Within r2SCAN meta-GGA, MgHgZn₂S₄ (magnesium mercury zinc sulfide) (I4̄2m) (T = 300 K) is found to have a lattice thermal conductivity of 3.7 W/m·K, an isotope-pure lattice thermal conductivity (LTC) of 3.8 W/m·K, a lattice thermal conductivity including grain-boundary scattering (100 nm grains) of 2.0 W/m·K, a phonon thermal diffusivity of 2.1 mm²/s, a constant-volume heat capacity of 1.72 MJ/(m³ K) and a heat-capacity-weighted relative anharmonic linewidth (% of phonon frequency) of 1.8.
Within r2SCAN meta-GGA, BiRhS (bismuth rhodium sulfide) (P2₁3) (T = 600 K) is found to have a lattice thermal conductivity of 10 W/m·K, an isotope-pure lattice thermal conductivity (LTC) of 10 W/m·K, a lattice thermal conductivity including grain-boundary scattering (100 nm grains) of 4.3 W/m·K, a phonon thermal diffusivity of 5.0 mm²/s, a constant-volume heat capacity of 2.06 MJ/(m³ K) and a heat-capacity-weighted relative anharmonic linewidth (% of phonon frequency) of 1.3.
Within r2SCAN+rVV10, GePtSe₄ (C2/m) (T = 600 K) is found to have a lattice thermal conductivity κL in the a direction of 1.2 W/m·K, a lattice thermal conductivity κl in the b direction of 10 W/m·K and a c-axis lattice thermal conductivity of 10 W/m·K.
B₆O₁₈RhSr₆Y (R3̄) (T = 300 K) was studied in r2SCAN meta-GGA, where its lattice thermal conductivity κL in the a direction equals 2.0 W/m·K, its lattice thermal conductivity κl in the b direction equals 2.0 W/m·K and its c-axis lattice thermal conductivity equals 2.4 W/m·K.
PdO2 (R-3m) (at 300 K) was studied in r2SCAN+rVV10, where its lattice thermal conductivity κL in the a direction equals 300 W/m·K, its lattice thermal conductivity κl in the b direction equals 300 W/m·K and its c-axis lattice thermal conductivity equals 6.5 W/m·K.
CaPdIrO₆ (calcium palladium iridium oxide) (P3̄1c) (T = 300 K) was studied in r2SCAN meta-GGA, where its lattice thermal conductivity equals 9.9 W/m·K, its isotope-pure lattice thermal conductivity (LTC) equals 10 W/m·K, its lattice thermal conductivity including grain-boundary scattering (100 nm grains) equals 6.7 W/m·K, its phonon thermal diffusivity equals 4.1 mm²/s, its constant-volume heat capacity equals 2.42 MJ/(m³ K) and its heat-capacity-weighted relative anharmonic linewidth (% of phonon frequency) equals 0.88.
V₃WSe₈ (vanadium tungsten selenide) (Cm) (T = 600 K) was studied in r2SCAN+rVV10, where its lattice thermal conductivity κL in the a direction equals 1.1 W/m·K, its lattice thermal conductivity κl in the b direction equals 15 W/m·K and its c-axis lattice thermal conductivity equals 8.4 W/m·K.
Sr₂ZnBiP (strontium zinc bismuth phosphide) (P2₁/m) (T = 600 K) was studied in r2SCAN+rVV10, where its lattice thermal conductivity equals 0.91 W/m·K, its isotope-pure lattice thermal conductivity (LTC) equals 0.91 W/m·K, its lattice thermal conductivity including grain-boundary scattering (100 nm grains) equals 0.72 W/m·K, its phonon thermal diffusivity equals 0.68 mm²/s, its constant-volume heat capacity equals 1.34 MJ/(m³ K) and its heat-capacity-weighted relative anharmonic linewidth (% of phonon frequency) equals 3.9.
Within r2SCAN+rVV10, RbKS (rubidium potassium sulfide) (Pnma) (T = 300 K) is found to have a lattice thermal conductivity κL in the a direction of 0.90 W/m·K, a lattice thermal conductivity κl in the b direction of 1.0 W/m·K and a c-axis lattice thermal conductivity of 1.1 W/m·K.
Cd2TeS (P-4m2) (at 300 K) was studied in r2SCAN+rVV10, where its lattice thermal conductivity κL in the a direction equals 4.1 W/m·K, its lattice thermal conductivity κl in the b direction equals 4.1 W/m·K and its c-axis lattice thermal conductivity equals 3.3 W/m·K.
half-Heusler TiNiGe (F-43m) (at 600 K) was studied in r2SCAN meta-GGA, where its lattice thermal conductivity equals 13 W/m·K, its isotope-pure lattice thermal conductivity (LTC) equals 14 W/m·K, its lattice thermal conductivity including grain-boundary scattering (100 nm grains) equals 9.1 W/m·K, its phonon thermal diffusivity equals 4.7 mm²/s, its constant-volume heat capacity equals 2.73 MJ/(m³ K) and its heat-capacity-weighted relative anharmonic linewidth (% of phonon frequency) equals 0.70.
Within r2SCAN+rVV10, GeSe₃Si (P3̄1m) (T = 300 K) (remark: metallic, and in good metals electrons carry most of the heat; the lattice part leaves out scattering by electrons, so may be too high) is found to have a lattice thermal conductivity of 2.7 W/m·K, an isotope-pure lattice thermal conductivity (LTC) of 2.7 W/m·K, a lattice thermal conductivity including grain-boundary scattering (100 nm grains) of 1.9 W/m·K, a phonon thermal diffusivity of 1.6 mm²/s, a constant-volume heat capacity of 1.64 MJ/(m³ K) and a heat-capacity-weighted relative anharmonic linewidth (% of phonon frequency) of 2.7.